Simulation summary

Q: What does r2SCAN give for Na5Co2S4Br (space group I4mm)?
A: The max. phonon frequency is 344 cm^-1, the highest LO phonon frequency at Γ is 334 cm^-1, the centroid of the phonon DOS is 174 cm^-1, the Debye temperature from the first moment of the phonon density of states is 333 K, the largest gap in the vibrational density of states (VDOS) is 22 cm^-1 and the zero-point energy is 32.3 meV atom⁻¹.